Simulation summary

We ran DFT-r2SCAN on Mg$_{2}$AgAu$_{4}$Zn [P4/mmm, no. 123] and found that its orbital-resolved DOS at E$_{F}$ for Ag 4d (eV⁻¹ per Ag atom) is 0.039, its orbital-resolved DOS at E$_{F}$ for Au 5d (eV⁻¹ per Au atom) is 0.052 and its orbital-resolved DOS at E$_{F}$ for Zn 3d (eV⁻¹ per Zn atom) is 0.005.